BaZnBiH (space group P3m1) was studied in PBEsol, where its volume of the conventional unit cell (4 atoms) equals 94.33 Å³ and its volume per atom equals 23.58 Å³.
Within r2SCAN+rVV10, Au₃GeTe₄ (space group I4̄2m) is found to have a unit-cell volume (Z = 2) of 475.4 Å³.
BaCuSbF (space group P4/nmm) was studied in r2SCAN+rVV10, where its unit-cell volume equals 179.1 Å³ and its number of formula units Z equals 2.
SiTe2F5 (space group C2/m) was studied in LDA, where its volume of the unit cell equals 257.0 Å³ and its number of formula units Z equals 2.
Within PET-OMat-S (machine-learned potential), Mg2Cu2SnSb (space group Pmn21) is found to have a unit cell volume of 241.4 Å³ and a number of formula units Z of 2.
LaAsP₄ (space group P2₁/m) was studied in r2SCAN+rVV10, where its volume of the unit cell (12 atoms) equals 272.0 Å³.
Zr₂NbC₃ (space group P3̄m1) was studied in r2SCAN+D3(BJ), where its volume of the unit cell equals 73.63 Å³, its number of formula units Z equals 1 and its volume per atom equals 12.27 Å³.
Within PBE, YNiSb (space group P6₃mc) is found to have a unit cell volume of 382.9 Å³ and a number of atoms in the cell of 18.
Sr2GaSbO6 (space group P4/mcc) was studied in PBEsol, where its unit cell volume equals 246.5 Å³ and its number of atoms in the cell equals 20.
InGa2As3 (space group Imm2) was studied in LDA, where its unit cell volume (Z = 2) equals 286.9 Å³ and its volume per atom equals 23.91 Å³.
TiTa₂Al₂ (space group P4/mbm) was studied in mBEEF, where its conventional cell volume (10 atoms) equals 164.3 Å³ and its volume per atom equals 16.43 Å³.
Within rVV10, VW₃Se₇Te (space group P3m1) is found to have a unit cell volume (12 atoms) of 262.6 Å³.